compound; space group; case; theory; remark; defect formation energy at mid-gap [eV]
CaIrO3-type magnesium metagermanate; -; Ge vacancy, in the growth that favours it most; r2SCAN with HSE06 band edges; further charges may be stable; 4.30
Sr2MgWO6; I4/m; Sr vacancy, in the growth that favours it most; r2SCAN with HSE06 band edges; further charges may be stable; 1.25
potassium sodium gallium antimonide K6Na3GaSb4; P6_3/mmc; Na vacancy, in the growth that favours it most; r2SCAN+rVV10 with HSE06 band edges; further charges may be stable; 0.43
2H-molybdenum disulphide; -; native S interstitial, in the growth that favours it most; r2SCAN+rVV10 with HSE06 band edges; further charges may be stable; 3.03
SiAs4Se8; F-43m; Se on Si's site, in the growth that favours it most; r2SCAN+rVV10 with HSE06 band edges; -; 0.51
Ca3SeS2; P-3m1; S vacancy, in the growth that favours it most; r2SCAN with HSE06 band edges; further charges may be stable; -0.46
BiBaSbO6; P-31c; Nd substituting for Bi, in equilibrium with the phases into which the crystal would decompose; r2SCAN with HSE06 band edges; -; 3.83
ScAsS3; Pnma; Sc vacancy, in the growth that favours it most; r2SCAN+rVV10 with HSE06 band edges; further charges may be stable; 1.36